DFT results

crystal; space group; case; functional; remark; result
P-3m1 NiTe2(0001) on R-3m KNdTe2(0001); -; -; r2SCAN+rVV10; this method failed a lab check: work of separation; work of separation 0.29 J/m²
Ca₂NF (calcium nitride fluoride); Fd3̄m; O(N); r2SCAN with HSE06 band edges; further charges may be stable; "zero phonon line (hole capture at charge -1) 2.23 eV; relaxation energy (hole capture at charge -1) 0.80 eV; mean phonon energy (hole capture at charge -1) 33 meV; classical barrier to nonradiative capture (hole capture at charge -1) 0.65 eV; emission peak if radiative (hole capture at charge -1) 1.44 eV; emission width at 300 K (hole capture at charge -1) 0.51 eV"
Sr₂Fe(BO₃)₂; C2/m; -; r2SCAN+U; -; "hole mass (at 11° from a) 5.4 m_e; hole mass (along b) 18 m_e; hole mass (at 11° from the normal to the ab plane) 34 m_e"
Pt2Si; I4/mmm; dilute Sr solute; r²SCAN; "it replaces Si; with a chemical potential of -1.88 eV for the replaced atom"; heat of solution from its element 1.28 eV
Gd₂O₂Te (gadolinium oxytelluride); I4/mmm; evaluated at temperature T = 600 K; r²SCAN; -; "lattice thermal conductivity within one 100 nm grain (a) 3.0 W/(m K); lattice thermal conductivity within one 100 nm grain (b) 3.0 W/(m K); lattice thermal conductivity within one 100 nm grain (c) 0.74 W/(m K)"
HfTi₂O₆; C2/m; -; r²SCAN; -; volume 13.4 Å³/atom
HfMo2; Fd-3m; -; r²SCAN; -; "absorption of a small sphere in water (400 to 700 nm) 8.7 μm²/μm³; absorption of a small sphere in water (700 to 1350 nm) 2.7 μm²/μm³"
La₂Au₃ZnGe₄; P4̄m2; -; r²SCAN; -; "permittivity at 633 nm (ε1) 3.6; permittivity at 633 nm (ε2) 23"
NiV₂(NH₃)₂O₆; Pnma; -; r2SCAN+U; -; "electron density of states mass 2.3 m_e; effective density of conduction states at 300 K 8.9e+19 per cm³; distance to the next conduction band of its spin 0.00 eV; distance to the conduction bottom of the other spin 0.06 eV; hole mass 18 m_e; hole density of states mass 9.2 m_e"
Mg₁₂CSe₁₁; R3; two solute atoms far from each other; optB88-vdW; -; "net spin moment of the cell 4 μB; largest spin moment on one atom 1.257 μB"
BaSb₂O₆ (barium antimonate); C2/m; -; HISS; -; "shear modulus (Hill average) 48.39 GPa; Young's modulus (Hill average) 123.9 GPa; highest zone-centre vibration of the computed cell 829.9 cm⁻¹; Poisson's ratio (Hill average) 0.280; longitudinal speed of sound in a polycrystal 5.332 km/s; transverse speed of sound in a polycrystal 2.946 km/s"
ZrTa₄S₈; P6₃/mmc; -; r²SCAN; -; cohesive energy with spin-orbit coupling 5.95 eV/atom
BaBe2(BO3)2; Fddd; at 600 K; r²SCAN; -; "lattice thermal conductivity (a) 2.1 W/(m K); lattice thermal conductivity (b) 2.0 W/(m K); lattice thermal conductivity (c) 3.9 W/(m K)"
BaAgAuGeS₄; C2; -; r2SCAN+rVV10 and r2SCAN; -; "largest longitudinal e 0.21 C/m²; largest longitudinal d 11.3 pC/N; largest shear d 26.2 pC/N; size of hydrostatic d 0.3 pC/N; largest longitudinal g 98.5 mV m/N; largest thickness coupling k2 0.8 %"
D019 WCo₃; -; -; r²SCAN; -; "mean on site force constant (W) 227 N/m; mean on site force constant (Co) 194 N/m"
Cu₄AlGaS₆; Cm; under biaxial strain of -1.2% in the (001) plane; HSE06; -; calculated band gap 0.00 eV
La3PdGe2; Pnma; -; r²SCAN; -; "field gradient Vzz (Pd) 20.4 ×10²¹ V/m²; field gradient's asymmetry (Pd) 0.19; quadrupole coupling size (Pd) 326 MHz; highest NQR line (Pd) 97.1 MHz"
CuMnHfS₄; Imma; -; r²SCAN; -; "log moment slope with log volume 0.47; hydrostatic bulk modulus 80.9 GPa"
Y₂IrSi₂; C2/m; -; r²SCAN; -; "plasma frequency 2.33 eV; rms Fermi velocity 3.36 ×10⁵ m/s; resistivity times mean free path 32.5 ×10⁻¹⁶ Ω m²; lowest plasma frequency 1.92 eV; highest plasma frequency 2.62 eV; resistivity times mean free path along best axis 24.3 ×10⁻¹⁶ Ω m²"
Mn₂Ge; P6₃/mmc; -; r²SCAN; -; formation energy -0.15 eV/atom
Cd₂Te₃O₈; C2; -; phonons at Γ and the response to a field (r2SCAN); -; "static permittivity, as AMSET was given it 10.3; polar phonon's effective energy 37 meV"
Cd₃Hg₂S₄Te; Imm2; at p = 1 GPa; PET-MAD-S 1.6 (machine-learned potential); without LO-TO splitting; highest zone-center phonon frequency 273 cm-1
Ba₂ScGaO₅; Imma; -; r2SCAN + spin-orbit coupling; -; "valence spin splitting 0.00 meV; valence spin splitting coefficient α 0.00 eV Å; conduction spin splitting 0.00 meV; conduction spin splitting coefficient α 0.00 eV Å"
Ti2IrPt; P4/mmm; -; r²SCAN; -; volume 15.2 Å³/atom